Calculated properties

1. Ti2Ni5Rh (Pbam): r2SCAN plasma frequency ωp 2.97 eV, Fermi-surface rms average of vF 2.86 ×10⁵ m/s, figure of merit ρ0λ 21.6 ×10⁻¹⁶ Ω m², minimum plasma frequency 2.84 eV, maximum plasma energy ħω_p 3.18 eV, ρλ product along the best axis 18.5 ×10⁻¹⁶ Ω m²
2. Rh3Ho2Ge5 (Ibam, #72): r2SCAN plasma frequency ωp 2.62 eV, Fermi-surface rms average of vF 3.37 ×10⁵ m/s, figure of merit ρ0λ 26.6 ×10⁻¹⁶ Ω m², minimum plasma frequency 2.35 eV, maximum plasma energy ħω_p 2.86 eV, ρλ product along the best axis 23.4 ×10⁻¹⁶ Ω m²